Calculated properties

| compound | symmetry | system | method | remark | result |
|---|---|---|---|---|---|
| FeSnRuO6 | No. 102 | - | r2SCAN+U | - | net magnetization 0.2 μB/atom |
| Hf4RhIn | No. 123 | - | DFT (r2SCAN) | - | unscreened plasma energy of the conduction electrons 3.82 eV; minimum principal-axis bare plasma energy ħω_p,min 2.23 eV; solar absorptance of an opaque sample 45 %; visible transmittance T_vis at a film thickness of 10 nm 19 %; average interband dielectric loss factor ε″ over the 800–2500 nm band 26 |
| C4H4N4Cl2 | No. 14 | - | r2SCAN+rVV10 shifted to the HSE06 gap | - | optical absorption edge at 1 μm⁻¹ (direct transitions only) 3.00 eV; theoretical excess of the optical onset over the energy gap 0.09 eV; optical absorption edge at 10 μm⁻¹ (direct transitions only) 3.03 eV; absorption coefficient at 589 nm from direct transitions 0.00 per μm; photovoltaic efficiency limit of a 0.5 μm film from direct optical transitions 4.1 % |
| KNiP3O9 | No. 146 | - | r2SCAN+U and HSE06 | - | maximum thickness-shear-mode (TSM) coupling coefficient k² 0.6 %; largest effective e31 of a substrate-clamped film 0.12 C m⁻²; maximum thin-film energy harvesting figure of merit 0.37 GPa |
| YSb | No. 194 | - | DFT-PBEsol | doubtful | D(E) averaged from about 0.2 eV below to about 0.2 eV above EF 0.288 states/eV per atom; mean Fermi velocity ⟨vF⟩ 4.682 10⁵ m/s |
| Ba2YHO3 | No. 129 | - | DFT (r2SCAN) | - | electric field gradient Vzz at Y 11.5 ×10²¹ V/m²; EFG asymmetry parameter η at the Y site 0.00; electric field gradient Vzz at H 0.143 ×10²¹ V/m²; EFG asymmetry parameter η at the H site 0.00; H quadrupolar coupling constant CQ (absolute value) 0.0099 MHz; highest-frequency H NQR line 0.0074 MHz |
| MgIr | No. 221 | - | DFT (r2SCAN) | - | average Mg Bader charge 1.62 e; average Ir Bader charge -1.62 e |
| BiCuO2 | No. 15 | - | hybrid DFT (HSE06) | - | theoretical energy band gap 2.3 eV |
| Sr2Zn3Al5 | No. 72 | - | DFT (r2SCAN) | - | Drude plasma energy ħΩ_p 4.99 eV; root-mean-square Fermi velocity 7.85 ×10⁵ m/s; ρλ 16.3 ×10⁻¹⁶ Ω m²; smallest intraband plasma frequency 4.83 eV; largest principal plasma frequency 5.22 eV; figure of merit ρλ along the optimal transport axis 15.5 ×10⁻¹⁶ Ω m² |
| MgSnF6 | No. 148 | hole-type charge carriers | HSE06 + SOC | The holes are so heavy that they may hop rather than move in bands, which the calculation assumes | peak thermoelectric power factor per relaxation time at 300 K 18 ×10¹⁰ W/(m K² s); peak thermoelectric power factor per relaxation time at 600 K 19 ×10¹⁰ W/(m K² s); peak thermoelectric power factor per relaxation time at 900 K 17 ×10¹⁰ W/(m K² s) |
| C2H8N4O4Se | P-1 | - | r2SCAN+rVV10 | - | electric field gradient Vzz at Se -38.9 ×10²¹ V/m²; EFG asymmetry parameter η at the Se site 0.37 |
| KMnVF6 | No. 149 | under biaxial strain of -1% in the (0001) plane | PBEsol+DMFT | - | largest long-lived d-shell local moment in the paramagnetic state 4.917 μ_B; largest instantaneous d-electron local moment 4.925 μ_B |
| Ba3YPd2O9 | P-3m1 | - | DFT (r2SCAN) | - | Drude plasma energy ħΩ_p 1.00 eV; root-mean-square Fermi velocity 0.96 ×10⁵ m/s; ρλ 50.9 ×10⁻¹⁶ Ω m²; smallest intraband plasma frequency 0.99 eV; largest principal plasma frequency 1.02 eV; figure of merit ρλ along the optimal transport axis 46.2 ×10⁻¹⁶ Ω m² |
| LiCaAlN2 | P21/c | - | DFT (r2SCAN) | - | convex hull distance ΔE_hull 0.0 meV atom⁻¹; cohesive energy of the solid 4.59 eV/atom; volumetric mass density 2.98 g/cm3 |
| orthorhombic BaSi2 | Pnma | Si vacancy, site 4c at 0.41 0.25 0.59 | r2SCAN with HSE06 band edges | - | number of unpaired spins in charge state +2 0.00; number of unpaired spins in charge state +1 1; number of unpaired spins in charge state 0 2 |
| amorphous C79H21 at 2.171 g/cm³ | - | - | r2SCAN+rVV10 | a learned potential made the glass | harmonic phonon specific heat at 500 K 1.42 J g⁻¹ K⁻¹; harmonic phonon specific heat at 600 K 1.63 J g⁻¹ K⁻¹ |
| Ba5Ta4O15 | P-3m1 | +0.8% uniaxial strain along [1-100] | DFT-PBEsol | - | frequency of the lowest Γ-point optical mode (negative values denote imaginary frequencies) 61.37 cm-1 |
| ScV2B6 | P6/mmm | P6/mmm order with 50% unlike pairs | HSEsol | - | theoretical energy band gap 0.0 eV |
| Ag3FeF8 | No. 1 | - | r2SCAN+U | - | electric field gradient Vzz at Fe -6.02 ×10²¹ V/m²; EFG asymmetry parameter η at the Fe site 0.21 |
| Cu4GeO4 | No. 88 | - | r2SCAN+U | - | volumetric mass density 5.18 g/cm3; signed distance to the hull of all other phases (positive above) 99 meV atom⁻¹ |
| F-43m CdS(110) on I4/mmm Bi2O2Se(103) | - | - | r2SCAN+rVV10 with HSE06 band edges | - | VBM of CdS relative to Bi2O2Se -0.67 eV |
| FeIr5 | No. 8 | - | DFT (r2SCAN) | - | bulk modulus K 329 GPa |
| MgMnF6 | No. 225 | 90° magnetic spiral | DFT-PBEsol | - | net magnetization 0.0 μB/atom |
| CdTi2O5 | No. 63 | - | hybrid DFT (HSE06) | - | net magnetization 0.0 μB/atom |